{"compound": "Li6CoOF6", "space_group": "C2/m, no. 12", "method": "r2SCAN+U", "3d-projected electron count per Co site in the occupied bands": 7.2, "occupied Co 3d band centre relative to the VBM [eV]": -2.86, "2p-projected electron count per O site in the occupied bands": 5.3, "occupied O 2p band centre relative to the VBM [eV]": -3.51, "2p-projected electron count per F site in the occupied bands": 5.8, "occupied F 2p band centre relative to the VBM [eV]": -5.20}
{"compound": "RbAlP2O7", "space_group": "P-1, no. 2", "method": "r2SCAN", "2p-projected electron count per O site in the occupied bands": 5.1, "occupied O 2p band centre relative to the VBM [eV]": -2.98}
{"compound": "NbNi6Ga", "space_group": "P4/mmm, no. 123", "method": "r2SCAN", "4d-projected electron count per Nb site in the occupied bands": 4.4, "normalized first moment of the occupied Nb 4d projected density of states about EF [eV]": -3.67, "3d-projected electron count per Ni site in the occupied bands": 8.8, "normalized first moment of the occupied Ni 3d projected density of states about EF [eV]": -2.19, "4s-projected electron count per Ga site in the occupied bands": 1.3, "normalized first moment of the occupied Ga 4s projected density of states about EF [eV]": -7.66}
{"compound": "Y5AsSe4", "space_group": "Immm, no. 71", "method": "r2SCAN", "4d-projected electron count per Y site in the occupied bands": 2.1, "4s-projected electron count per As site in the occupied bands": 1.5, "normalized first moment of the occupied As 4s projected density of states about EF [eV]": -11.65, "4p-projected electron count per As site in the occupied bands": 4.0, "normalized first moment of the occupied As 4p projected density of states about EF [eV]": -3.49, "4p-projected electron count per Se site in the occupied bands": 4.6}
{"compound": "NiPd3Zn4", "space_group": "I4/mmm", "method": "r2SCAN", "3d-projected electron count per Ni site in the occupied bands": 9.1, "normalized first moment of the occupied Ni 3d projected density of states about EF [eV]": -1.62, "4d-projected electron count per Pd site in the occupied bands": 9.6, "normalized first moment of the occupied Pd 4d projected density of states about EF [eV]": -3.48, "3d-projected electron count per Zn site in the occupied bands": 10, "normalized first moment of the occupied Zn 3d projected density of states about EF [eV]": -7.51}
{"compound": "C7H8N2O2", "space_group": "P-1, no. 2", "method": "r2SCAN+rVV10", "2p-projected electron count per N site in the occupied bands": 3.5, "occupied N 2p band centre relative to the VBM [eV]": -5.66}
{"compound": "C12H9ClMnN8", "space_group": "P-1, no. 2", "method": "r2SCAN+rVV10", "1s-projected electron count per H site in the occupied bands": 0.6, "occupied H 1s band centre relative to the VBM [eV]": -7.14, "3p-projected electron count per Cl site in the occupied bands": 5.1, "occupied Cl 3p band centre relative to the VBM [eV]": -4.37}
{"compound": "RbLaSiS4", "space_group": "Pnma, no. 62", "method": "r2SCAN+rVV10", "4p-projected electron count per Rb site in the occupied bands": 6.0, "occupied Rb 4p band centre relative to the VBM [eV]": -9.91, "5d-projected electron count per La site in the occupied bands": 1.7, "4f-projected electron count per La site in the occupied bands": 0.2, "occupied La 4f band centre relative to the VBM [eV]": -1.21, "3p-projected electron count per Si site in the occupied bands": 2.2}